First-principles data

Within r2SCAN, alpha-YDS (space group P-1) is found to have an rms displacement of Y along the a axis at 298 K of 0.074 Å, a root-mean-square displacement of yttrium atoms along b at 298 K of 0.075 Å, an Y c-axis RMS displacement at 298 K of 0.073 Å, an rms displacement of Si along the a axis at 298 K of 0.063 Å, a root-mean-square displacement of silicon atoms along b at 298 K of 0.063 Å and a Si c-axis RMS displacement at 298 K of 0.066 Å.

Bi2O6Se (space group Ccce) was studied in r2SCAN, where its rms displacement of Bi along the a axis at 298 K equals 0.093 Å, its root-mean-square displacement of bismuth atoms along b at 298 K equals 0.082 Å, its Bi c-axis RMS displacement at 298 K equals 0.093 Å, its rms displacement of Se along the a axis at 298 K equals 0.085 Å, its root-mean-square displacement of selenium atoms along b at 298 K equals 0.065 Å and its Se c-axis RMS displacement at 298 K equals 0.083 Å.

Within r2SCAN, K2Li14Zr3O14 (space group Immm) is found to have an rms displacement of Zr along the a axis at 298 K of 0.061 Å, a root-mean-square displacement of zirconium atoms along b at 298 K of 0.067 Å, a Zr c-axis RMS displacement at 298 K of 0.061 Å, an rms displacement of O along the a axis at 298 K of 0.077 Å, a root-mean-square displacement of oxygen atoms along b at 298 K of 0.087 Å and an O c-axis RMS displacement at 298 K of 0.084 Å.

Cr8FeZn3S16 (space group R3m) was studied in r2SCAN, where its S c-axis RMS displacement at 298 K equals 0.078 Å and its 298 K rms displacement ⟨u_⊥c²⟩^(1/2) of sulfur atoms equals 0.078 Å.

Ba(OH)Br·2H2O (space group P4/nmm) was studied in r2SCAN+rVV10, where its Ba c-axis RMS displacement at 298 K equals 0.127 Å, its 298 K rms displacement ⟨u_⊥c²⟩^(1/2) of barium atoms equals 0.108 Å, its O c-axis RMS displacement at 298 K equals 0.146 Å, its 298 K rms displacement ⟨u_⊥c²⟩^(1/2) of oxygen atoms equals 0.131 Å, its H c-axis RMS displacement at 298 K equals 0.175 Å and its 298 K rms displacement ⟨u_⊥c²⟩^(1/2) of hydrogen atoms equals 0.194 Å.

Mg2MnO4 (space group P4122) was studied in r2SCAN+U, where its Mg c-axis RMS displacement at 298 K equals 0.071 Å, its 298 K rms displacement ⟨u_⊥c²⟩^(1/2) of magnesium atoms equals 0.068 Å, its Mn c-axis RMS displacement at 298 K equals 0.054 Å, its 298 K rms displacement ⟨u_⊥c²⟩^(1/2) of manganese atoms equals 0.054 Å, its O c-axis RMS displacement at 298 K equals 0.069 Å and its 298 K rms displacement ⟨u_⊥c²⟩^(1/2) of oxygen atoms equals 0.067 Å.

Al8Mn4La (space group I4/mmm) was studied in r2SCAN, where its La c-axis RMS displacement at 298 K equals 0.074 Å, its 298 K rms displacement ⟨u_⊥c²⟩^(1/2) of lanthanum atoms equals 0.068 Å, its Mn c-axis RMS displacement at 298 K equals 0.071 Å, its 298 K rms displacement ⟨u_⊥c²⟩^(1/2) of manganese atoms equals 0.068 Å, its Al c-axis RMS displacement at 298 K equals 0.085 Å and its 298 K rms displacement ⟨u_⊥c²⟩^(1/2) of aluminum atoms equals 0.079 Å.

Ba3SmInS6 (space group R-3c) was studied in r2SCAN+rVV10, where its S c-axis RMS displacement at 298 K equals 0.092 Å and its 298 K rms displacement ⟨u_⊥c²⟩^(1/2) of sulfur atoms equals 0.100 Å.

AlFeGd3S7 (space group P63) was studied in r2SCAN, where its Gd c-axis RMS displacement at 298 K equals 0.095 Å, its 298 K rms displacement ⟨u_⊥c²⟩^(1/2) of gadolinium atoms equals 0.095 Å, its Fe c-axis RMS displacement at 298 K equals 0.095 Å, its 298 K rms displacement ⟨u_⊥c²⟩^(1/2) of iron atoms equals 0.118 Å, its Al c-axis RMS displacement at 298 K equals 0.079 Å and its 298 K rms displacement ⟨u_⊥c²⟩^(1/2) of aluminum atoms equals 0.094 Å.

Within r2SCAN, Co2BaGe2 (space group I4/mmm) is found to have a Ba c-axis RMS displacement at 298 K of 0.096 Å, a 298 K rms displacement ⟨u_⊥c²⟩^(1/2) of barium atoms of 0.095 Å, a Co c-axis RMS displacement at 298 K of 0.097 Å, a 298 K rms displacement ⟨u_⊥c²⟩^(1/2) of cobalt atoms of 0.086 Å, a Ge c-axis RMS displacement at 298 K of 0.103 Å and a 298 K rms displacement ⟨u_⊥c²⟩^(1/2) of germanium atoms of 0.084 Å.

Ba4Ti3O10 (space group Fmm2) was studied in r2SCAN, where its rms displacement of Ba along the a axis at 298 K equals 0.078 Å, its root-mean-square displacement of barium atoms along b at 298 K equals 0.071 Å, its Ba c-axis RMS displacement at 298 K equals 0.077 Å, its rms displacement of Ti along the a axis at 298 K equals 0.067 Å, its root-mean-square displacement of titanium atoms along b at 298 K equals 0.072 Å and its Ti c-axis RMS displacement at 298 K equals 0.064 Å.